DFT results

A N antisite on the Al site in ordered In0.75Al0.25N (space group No. 8) (Δμ from equilibrium with the host's decomposition products) was studied in r2SCAN with HSE06 band edges, where its ΔEf(q = +2) with the Fermi energy at the VBM equals 3.84 eV, its ΔEf(q = +1) with the Fermi energy at the VBM equals 4.95 eV and its ΔEf(q = -2) with the Fermi energy at the VBM equals 8.68 eV. Within r2SCAN, CuNi3Sc4 (space group No. 123) is found to have a bulk elastic modulus of 111 GPa. SrCoIrB2 (space group I-4m2) was studied in r2SCAN, where its Vzz(Sr) equals -9.46 ×10²¹ V/m², its EFG asymmetry parameter η at the Sr site equals 0.00, its modulus of the strontium nuclear quadrupole coupling e²Qq/h equals 69.8 MHz and its highest zero-field quadrupole resonance frequency of the Sr nuclei equals 11.6 MHz. C20H36NiS8 (space group P-1) was studied in r2SCAN+rVV10, where its energy separation between the two highest valence bands equals 0.72 eV.